DFT results

Calculations on H3NaSSe (space group C2/m, monoclinic) with r2SCAN+rVV10 yield a mean Bader basin volume (Na) of 10.9 Å³, a mean Bader basin volume (H) of 7.3 Å³, a mean Bader basin volume (Se) of 44.7 Å³ and a mean Bader basin volume (S) of 36.7 Å³.

Calculations on In5Ga2Sb3As4 (space group R3m) (-1.2% uniaxial strain along [0001]) with DFT (r2SCAN) yield a lattice constant a of 4.385 Å, a lattice constant c of 74.25 Å, a density of 5.555 g/cm³, a mean distance to the nearest neighbour of 2.625 Å, a shortest distance from In to its first shell of neighbours of 2.621 Å and a longest distance from In to its first shell of neighbours of 2.810 Å.

Calculations on AgCuSi2Sr (space group F222, orthorhombic) with HSE12s yield a density of states within about 0.4 eV of the Fermi level of 0.271 states/eV per atom.

Calculations on CrGa2O8Pu (space group Cmmm, orthorhombic) with r2SCAN+U yield an electrons per atom (filled shells, Ga 4s) of 0.5, a band centre from the valence band top (filled shells, Ga 4s) of -6.54 eV, an electrons per atom (filled shells, Ga 4p) of 0.7, a band centre from the valence band top (filled shells, Ga 4p) of -4.48 eV, an electrons per atom (filled shells, Cr 3d) of 3.9 and a band centre from the valence band top (filled shells, Cr 3d) of -3.27 eV.

With DFT (r2SCAN), we obtain for AsO5Te (space group C2/c, monoclinic) a resistivity times mean free path along worst axis of 439 ×10⁻¹⁶ Ω m².

Calculations on Rb2MnS3 (space group Cmce) with r2SCAN+rVV10 yield a field gradient Vzz (Mn) of 2.56 ×10²¹ V/m², a field gradient's asymmetry (Mn) of 0.70, a quadrupole coupling size (Mn) of 20.5 MHz and a highest NQR line (Mn) of 5.69 MHz.

Calculations on AgAs2CdLa (space group P3m1, trigonal) with DFT (r2SCAN) yield a mean electron mass of 0.25 m_e.

Calculations on Sc4Au5Al (space group P4/mmm) with DFT (r2SCAN) yield an absorption of a small sphere in water (400 to 700 nm) of 26 μm²/μm³ and an absorption of a small sphere in water (700 to 1350 nm) of 5.9 μm²/μm³.

With r2SCAN+rVV10, we obtain for As2BCs3 (space group C2/c, monoclinic) a mean on site force constant (Cs) of 27 N/m, a mean on site force constant (B) of 246 N/m and a mean on site force constant (As) of 138 N/m.

Calculations on a substitutional S impurity at the P site (S_P) in MgNiP (space group P6_3/mmc, hexagonal) (1 in 8) with PBEsol+DMFT yield a largest lasting moment of a d shell in the paramagnet of 0.074 μB and a largest instantaneous moment of a d shell of 0.942 μB.

With DFT (r2SCAN), we obtain for Ba3Ca7 (space group C2/m) a log moment slope with log volume of 0.14 and a hydrostatic bulk modulus of 13.4 GPa.

With DFT (r2SCAN), we obtain for IrLi2Mg2NiSn2 (space group P-4m2, tetragonal) a unscreened plasma energy of free electrons of 5.57 eV, a least unscreened plasma energy over polarisations of 5.01 eV, a lowest plasmon of 15.92 eV, a plasmonic quality −ε1/ε2 at 633 nm of 0.18, a sunlight absorbed by an opaque piece of 39 % and a daylight through a 10 nm film of 47 %.

Calculations on CB electrons in AsF6Rb (space group R-3, rhombohedral) with HSE06 + spin-orbit coupling yield a Seebeck coefficient at 600 K (doping 1e+18 per cm³) of -556 μV/K, a Seebeck coefficient at 600 K (doping 1e+19 per cm³) of -359 μV/K, a Seebeck coefficient at 600 K (doping 1e+20 per cm³) of -174 μV/K and a Seebeck coefficient at 600 K (doping 1e+21 per cm³) of -49 μV/K.

With PBEsol + spin-orbit coupling, we obtain for Bi3Sc4Se (space group Cmmm, orthorhombic) a phonon energy below which half of the resistivity at 77 K lies of 14 meV.

Calculations on cubic TmAu(111) deposited on hexagonal V2GaC(0001) with r2SCAN+rVV10 yield a work of separation of 3.01 J/m², a shortest distance across of 2.71 Å and a contact potential of -1.21 eV.

Calculations on GeO8S2 (space group R3, rhombohedral) with DFT (r2SCAN) yield an energy above hull of 24 meV/atom, a cohesive energy of 4.32 eV/atom and a density of 3.30 g/cm³. Experiment gives GeO8S2 (phase not stated) a density of 3.92 g/cm³.